First-principles data

| Formula | Symmetry | Theory | ΔH_f [eV per atom] | experiment |
|---|---|---|---|---|
| zinc blende CuCl | - | B3LYP | -0.7 | formation enthalpy -134 kJ/mol (298.15 K) |
| SrCaCdF6 | P-31c, #163 | DFT (r2SCAN) | -3.6 | - |